Simulation summary

With r2SCAN+rVV10, we obtain for triclinic C₁₀H₈I₃N₂Sb [P1̄] a 24 component of the elastic stiffness tensor in Voigt notation of -4.1 GPa, a 25 component of the elastic stiffness tensor in Voigt notation of 0.5 GPa, a 26 component of the elastic stiffness tensor in Voigt notation of 30.0 GPa, a 34 component of the elastic stiffness tensor in Voigt notation of -0.9 GPa, a 35 component of the elastic stiffness tensor in Voigt notation of -0.7 GPa and a 36 component of the elastic stiffness tensor in Voigt notation of -3.7 GPa.
Calculations on C14H12INTe [P-1] with r2SCAN+rVV10 yield a calculated SOC-corrected minimum direct gap of 2.23 eV.
Calculations on the (010) surface of orthorhombic disilver sulfate [Fddd] (outermost layer 2 O, subsurface Ag, from the bulk band edges) with r2SCAN meta-GGA yield a conduction band minimum below the vacuum level of 4.7 eV.
Calculations on monoclinic Na₃Mn₂Se₄ [C2/c] with r2SCAN+rVV10 shifted to the HSE06 gap yield a calculated absorption onset energy minus bandgap of 0.03 eV, a direct optical absorption onset E_onset at 10 μm⁻¹ of 0.80 eV, a direct-transition absorption coefficient α(589 nm) of 13 per μm and a limiting efficiency of a 0.5-micrometre-thick solar cell based on the direct absorption spectrum of 24.2 %.
With PET-MAD-S 1.6 (machine-learned potential), we obtain for a neutral silicon vacancy (site 4 of 5) in hexagonal GeSi₅ [P6̄m2] (48-atom supercell, Ge-rich conditions) (remark: doubtful: the cell, or its vacuum, may be too small for this result) a defect formation enthalpy ΔHf of 3.2 eV.
With HSE06 hybrid DFT, we obtain for the (110) surface of cubic ordered GaAs₀.₈₇₅P₀.₁₂₅ [F4̄3m] (outermost layer Ga₄As₃P, subsurface Ga₄As₄, from the bulk band edges) a surface IP of 5.3 eV.
With r2SCAN meta-GGA, we obtain for W₆₀Zr₂₄B₁₆ metallic glass (remark: a learned potential made the glass) an electrical resistivity at 300 K from the Kubo-Greenwood formula of 166 μΩ·cm.
Calculations on monoclinic Pd₃GaSn [P2₁/m] with r2SCAN meta-GGA yield a formation enthalpy of -0.5 eV atom⁻¹.
Calculations on Cr2ZrTaO8 [Cmmm] with r2SCAN+U yield a Drude plasma frequency of 1.60 eV, an RMS Fermi velocity of 2.05 ×10⁵ m/s, a bulk resistivity × electron mean free path of 41.2 ×10⁻¹⁶ Ω m², a lowest plasma frequency ωp of 1.47 eV, a ħω_p (max) of 1.75 eV and an electrical resistivity times electron mean free path (ρ·λ) for transport along the best axis of 34.0 ×10⁻¹⁶ Ω m².
Calculations on PbFe4PoO9 [Pmc21] with r2SCAN meta-GGA yield a shear modulus μ of 41 GPa and a modulus of elasticity in tension of 104 GPa.
Calculations on the beryllium–lithium complex (Be_Ga–Liᵢ) in β-gallium sesquioxide [C2/m] with PBE0 yield a binding energy for Be_Ga× + Liᵢ• ⇌ (Be_Ga–Liᵢ)• (energy cost of separating the pair) of 0.48 eV and a binding energy for Be_Ga′ + Liᵢ• ⇌ (Be_Ga–Liᵢ)× (energy cost of separating the pair) of 1.15 eV.
Calculations on trigonal Sr₄Nb₂O₉ [P3̄c1] with r2SCAN meta-GGA yield a calculated band gap Eg of 4.2 eV.